| Formula | Symmetry | Case | Functional | Result |
|---|---|---|---|---|
| ZrCuSi | P4/nmm | - | r2SCAN | NN Cu–Si separation 2.43 angstrom; NN Zr–Si separation 2.76 angstrom |
| NiSnO$_3$ | R$\bar{3}$ | -2.25% uniaxial strain along [11-20] | PBEsol | volume per atom 10.9 Å3/atom |
| K$_3$Fe$_5$(PO$_4$)$_6$ | C2/c | - | r²SCAN+U | number of 3p electrons per potassium atom in filled states 6.0; VBM-referenced center of mass of the occupied K 3p partial DOS -11.37 eV; number of 3d electrons per iron atom in filled states 5.6; VBM-referenced center of mass of the occupied Fe 3d partial DOS -5.91 eV; number of 3p electrons per phosphorus atom in filled states 1.0; VBM-referenced center of mass of the occupied P 3p partial DOS -5.24 eV |
| Ba$_2$Si$_3$O$_8$ | P2$_1$/c | F substitutional on O, site 4e at 0.23 0.23 0.48, in the growth that favours it most | r²SCAN with HSE06 band edges | E$_f$(q = +1, E$_F$ = E$_{VBM}$) -3.19 eV; E$_f$(q = 0, E$_F$ = E$_{VBM}$) 2.27 eV; E$_f$(q = -1, E$_F$ = E$_{VBM}$) 6.75 eV |
| AgBiO$_2$ | P2$_1$/m | p-type carriers | HSE06 with spin–orbit coupling | thermoelectric power at 900 K and a carrier density of 1e+18 cm⁻³ 797 uV/K; thermoelectric power at 900 K and a carrier density of 1e+19 cm⁻³ 599 uV/K; thermoelectric power at 900 K and a carrier density of 1e+20 cm⁻³ 401 uV/K; thermoelectric power at 900 K and a carrier density of 1e+21 cm⁻³ 208 uV/K |
| BaBiO(BO$_3$) | Pnma | - | r2SCAN | high-frequency dielectric constant ε$_∞$ 3.83; ε$_0$ − ε$_∞$ 11.9; n 1.96; optical anisotropy Δn 0.207; reflectivity below the band gap 0.105; electronic part of the polarisability (α$_{el}$) 12.5 Å³ per formula unit |
| La$_2$Ni$_2$Sn$_3$ | Cmcm | - | r2SCAN | NN Ni–Sn separation 2.70 angstrom; NN La–Ni separation 2.91 angstrom; NN La–Sn separation 3.22 angstrom |
| RbCl$_2$ | I4/mmm | - | PBEsol | formation enthalpy -1.39 eV/atom |
| MgGeO$_3$ ilmenite | - | -1% uniaxial strain along [1-100] | mBJ | electron effective mass 0.43 mₑ |
| SrCa$_7$Ni$_4$ | P1 | +1.5% biaxial strain in the (100) plane | HSE12s | calculated band gap 0.00 eV |
| AgCd$_2$AlS$_4$ | I$\bar{4}$2m | - | GW (G0W0 from r²SCAN) | calculated minimum direct band gap 2.75 eV; renormalisation factor Z at the valence-band maximum 0.77; CBM quasiparticle weight Z 0.81; calculated E$_g$ (with SOC) 2.71 eV; calculated lowest direct energy gap with spin–orbit effects 2.74 eV |
| BiOI(001)/HgI$_2$(001) stack | - | - | r²SCAN+rVV10 | work of separation (WoS) 0.172 J m⁻²; shortest interatomic distance across the interface 3.93 angstrom; interface dipole 0.0117 eV |